Calculated properties

Formula, Symmetry, Case, Functional, Remark, Thermoelectric power (TEP) at 900 K with doping of 1e+18 per cubic centimetre [uV/K], Thermoelectric power (TEP) at 900 K with doping of 1e+19 per cubic centimetre [uV/K], Thermoelectric power (TEP) at 900 K with doping of 1e+20 per cubic centimetre [uV/K], Thermoelectric power (TEP) at 900 K with doping of 1e+21 per cubic centimetre [uV/K]
K2HfF6, C2/c, holes, HSE06 with spin–orbit coupling, "The holes are so heavy that they may hop rather than move in bands, which the calculation assumes", 835, 637, 438, 236